First-principles data

r2SCAN+U gives ScNpO₃ (Pnma) a total spin moment of 0.00 μB/formula unit. PBE0 gives Ba17Ca9SnO27 (P3m1) a total spin moment of 0.00 μB/formula unit. r2SCAN+U gives MgTiF₆ (magnesium fluorotitanate) (R3̄) a total spin moment of 0.00 μB/formula unit. r2SCAN+rVV10 predicts that KOH (caustic potash) (Cmc2₁) has a total spin moment of 0.00 μB/formula unit. r²SCAN gives K₂Ir₄BP₃ (P4mm) a total spin moment of 0.64 μB/formula unit. PBEsol gives CoSn (P63/mmc) (remark: other calculations of this phase find no net moment) a total spin moment of 0.80 μB/formula unit. r2SCANh predicts that Bi2Ti3O9 (P21) has a total spin moment of 0.00 μB/formula unit. PBEsol+SOC predicts that L12 CrCo3 (Pm-3m) (remark: doubtful: the cells may be in different spin or electronic states, so their differences needn't come from the stated change) has a total spin moment of 0.00 μB/formula unit. r²SCAN gives LiAlF₄ (lithium aluminum tetrafluoride) (I4₁md) a total spin moment of 0.00 μB/formula unit. PBE gives cubic Laves phase ZrCo₂ a total spin moment of 0.00 μB/formula unit. PBE predicts that LiNbO3-type manganese metastannate (remark: not the ground state) has a total spin moment of 4.96 μB/formula unit. PBEsol predicts that Hf₅Mn₄Co (P4/mmm) has a total spin moment of 1.87 μB/formula unit. PBE predicts that L12 ZrRh₃ has a total spin moment of 0.00 μB/formula unit. r2SCAN+U gives Sr₅Cr₅O₁₄ (R3̄m) a total spin moment of 0.00 μB/formula unit. HSE06 predicts that SrMnNiGe2 (C2) (remark: another spin order may be lower) has a total spin moment of 3.81 μB/formula unit. revPBE+D3 predicts that helvite (Be₃Mn₄Si₃O₁₂S) (remark: D3 may have made this false; in its own antiferromagnetic order) has a total spin moment of 0.00 μB/formula unit. HSE06 gives ullmannite-type IrSbS a total spin moment of 0.00 μB/formula unit. r2SCAN+U gives NiMoO₄ (nickel(II) molybdate) (I4₁md) a total spin moment of 2.00 μB/formula unit. r²SCAN gives Na₃Os₂Sb₅ (Pc) a total spin moment of 0.00 μB/formula unit. rev-vdW-DF2 predicts that TaTeSe (Cm) has a total spin moment of 0.00 μB/formula unit. r²SCAN gives Y₂Pt₄Ga₃ (Cmce) a total spin moment of 0.00 μB/formula unit. PBEsol gives AlVO4 (P3121) a total spin moment of 0.00 μB/formula unit. r2SCAN+rVV10 predicts that CsAuI₂ (I4̄2m) has a total spin moment of 0.00 μB/formula unit. vdW-DF3-opt2 gives BiTe₂ (P3̄m1) a total spin moment of 0.00 μB/formula unit.